First-principles data

* RbTaSe3 [R3m]: r2SCAN+rVV10 magnetic moment per formula unit 0.00 μB
* La2Hg3Ga [P6/mmm]: r2SCAN total magnetic moment per formula unit 0.41 μB
* BiCrIrO6 [P312]: r2SCAN+U total magnetic moment per formula unit 0.00 μB
* Ru2NbSn [Fm-3m]: PBEsol total magnetic moment 0.00 μB per formula unit
* HfMnCoRh [F-43m]: PBEsol (remark: another spin order may be lower) net moment 4.86 μB/formula unit
* Sc3UN4 [Cmmm]: r2SCAN total spin moment 0.00 μB per formula unit
* LiMgBr3 [R-3]: r2SCAN+rVV10 total spin moment 0.00 μB per formula unit
* Ce2Mg3Al7C8 [P3m1]: r2SCAN total magnetic moment per formula unit 0.98 μB
* Cs4CuP2Cl12 [C2/m]: r2SCAN+rVV10 total magnetic moment 0.00 μB per formula unit
* zircon-type ScPO4 [I41/amd]: HSE06 magnetic moment per formula unit 0.00 μB
* Ba3HfMn2O9 [P-3m1]: PBEsol total spin moment 0.00 μB per formula unit
* Ca4OsN4 [P-1]: r2SCAN total spin moment per formula unit 0.00 μB
* NiPSe [P21/c]: r2SCAN total magnetic moment 0.00 μB per formula unit
* CsTaOF4 [C2/m]: r2SCAN net magnetic moment 0.00 μB per formula unit
* GdVO4 [I41/amd]: HSE06 (remark: the magnetic order is undecided) total magnetic moment 0.00 μB per formula unit
* AlTiAsO6 [P321]: HSE06 magnetic moment 0.00 μB/formula unit